DFT results

YZr$_9$O$_{20}$ in P1, triclinic | r²SCAN shifted to the HSE06 gap | calculated blueshift of the absorption onset from the bandgap: 0.04 eV | absorption coefficient at 589 nm from direct transitions: 0.00 per μm | ideal solar cell efficiency for a 0.5 μm thick absorber with direct absorption only: 17.5 %
ScTi$_2$Ni$_2$ in P4/mbm, tetragonal | r2SCAN | ρλ along the worst axis: 19.0 ×10⁻¹⁶ Ω m² | spin polarization of the current: -3 %